Task: estimate the PET-OMAD-S (machine-learned potential) result for Hg₈S₆TeSe (#6) (remark: without LO-TO splitting).
Answer: maximum zone-center phonon frequency (no LO-TO splitting) 278 cm^-1

Q: What does r2SCAN+rVV10 give for ZnHgTe₂ (#115) (remark: without LO-TO splitting)?
A: The maximum zone-center phonon frequency (no LO-TO splitting) is 173 cm^-1.

Task: estimate the PBEsol result for GaW₃C₂ (#194) (remark: without LO-TO splitting).
Answer: maximum zone-center phonon frequency (no LO-TO splitting) 663 cm^-1

Task: estimate the HSE06 result for Ca3Te2Se (Immm) (remark: without LO-TO splitting).
Answer: maximum zone-center phonon frequency (no LO-TO splitting) 194 cm^-1